First-principles data

Stillinger-Weber (force field) gives Cd$_{3}$HgSeS$_{3}$ (space group #38) a conventional cell volume of 409.9 Å³ and a number of formula units Z of 2.
r2SCAN meta-GGA gives Au$_{3}$SF$_{2}$ (space group #71) a conventional cell volume (12 atoms) of 204.3 Å³.
r2SCAN meta-GGA gives the barium yttrium oxide BaY$_{4}$O$_{6}$ (space group #63) a conventional cell volume of 664.0 Å³ and a number of formula units Z of 4.
DFT (PBE) predicts that Ge$_{3}$Si$_{5}$C$_{4}$ (space group #6) has a conventional cell volume (12 atoms) of 165.0 Å³.
r2SCAN meta-GGA predicts that the magnesium platinum aluminum silicide Mg$_{3}$PtAl$_{3}$Si$_{2}$ (space group #189) has a conventional cell volume of 154.2 Å³ and a number of atoms in the cell of 9.
PET-OMAD-S (machine-learned potential) gives Cd$_{3}$SnSeTe$_{3}$ (space group #160) a conventional cell volume (hexagonal axes) of 831.2 Å³, a number of formula units Z of 3 and a volume per atom of 34.63 Å³.
DFT (PBEsol) predicts that GaAlPAs (space group #160) has a conventional cell volume (hexagonal axes) of 257.9 Å³, a number of atoms in the cell of 12 and a volume per atom of 21.49 Å³.
r2SCAN meta-GGA gives Ti2FeRu (space group Fm-3m) a conventional cell volume (16 atoms) of 217.8 Å³ and a volume per atom of 13.61 Å³.
r2SCAN+rVV10 gives MgWMo2Se6 (space group C2/c) a conventional cell volume of 1629 Å³ and a number of formula units Z of 8.
DFT (PBEsol) gives cupric oxide (space group #36) a conventional cell volume of 88.48 Å³ and a number of atoms in the cell of 8.
r2SCAN+rVV10 predicts that B$_{2}$As (space group #12) has a conventional cell volume of 459.0 Å³ and a number of atoms in the cell of 36.
r2SCANh gives AcBiO3 (space group P21/c) a conventional cell volume (Z = 4) of 346.4 Å³.
PET-OMat-S (machine-learned potential) gives PtPdSi2 (space group Pmc21) a conventional cell volume of 121.6 Å³ and a number of formula units Z of 2.
DFT-LDA gives copper monotelluride (space group #186) a conventional cell volume (Z = 6) of 289.4 Å³.
r2SCAN meta-GGA gives TiW$_{7}$ intermetallic (space group #123) a conventional cell volume (8 atoms) of 127.1 Å³ and a volume per atom of 15.89 Å³.
r2SCAN meta-GGA gives the lanthanum nickel phosphide La$_{2}$NiP (space group #63) a conventional cell volume of 424.3 Å³, a number of atoms in the cell of 16 and a volume per atom of 26.52 Å³.
DFT (PBEsol) predicts that B4N3As (space group Pmm2) has a conventional cell volume of 60.24 Å³ and a number of formula units Z of 1.
SevenNet-0 (machine-learned potential) gives the scandium aluminum nitride Sc$_{2}$AlN$_{3}$ (space group #164) a conventional cell volume of 62.79 Å³ and a number of atoms in the cell of 6.
DFT (PBEsol) predicts that the tin zinc hafnium oxide SnZn$_{3}$Hf$_{4}$O$_{12}$ (space group #204) has a conventional cell volume of 470.5 Å³ and a number of formula units Z of 2.
DFT-LDA gives SrCa2Te3 (space group Immm) a conventional cell volume of 378.6 Å³ and a number of atoms in the cell of 12.
PET-OMAD-S+D3(BJ) (machine-learned potential) predicts that Co$_{2}$GeSi (space group #4) has a conventional cell volume of 86.94 Å³ and a number of atoms in the cell of 8.
r2SCAN meta-GGA predicts that Nb$_{4}$O$_{3}$N (space group #223) has a conventional cell volume of 601.4 Å³ and a number of atoms in the cell of 48.
DFT (PBEsol) gives zincblende beryllium sulfide (space group #216) a conventional cell volume of 113.5 Å³ and a number of atoms in the cell of 8.
DFT (PBE) gives aluminum antimonide (space group #123) a conventional cell volume (Z = 3) of 147.3 Å³ and a volume per atom of 24.55 Å³.